1. In2Si2O7 [C2/m], Cl on O's site, site 2c at 0 0 0.5: r2SCAN with HSE06 band edges (remark: further charges may be stable) transition level above valence band (+1/0) 4.64 eV, transition level below conduction band (+1/0) 0.07 eV
2. A-type La$_{2}$O$_{3}$, complex of Hf incorporated on the La sublattice and the O self-interstitial: DFT-HSE06 transition level above valence band (+2/+1) 0.53 eV, transition level below conduction band (+2/+1) 4.78 eV, transition level above valence band (+1/-1) 1.91 eV, transition level below conduction band (+1/-1) 3.40 eV
3. Zn$_{2}$OS [I-42d], S monovacancy: DD-RSH-CAM (remark: further charges may be stable) transition level above valence band (+2/0) 2.39 eV, transition level below conduction band (+2/0) 0.94 eV
4. NaYRuH$_{6}$ [F-43m], Ru monovacancy: DFT-HSE06 transition level above valence band (+2/0) 2.23 eV, transition level below conduction band (+2/0) 1.71 eV, transition level above valence band (0/-2) 2.89 eV, transition level below conduction band (0/-2) 1.06 eV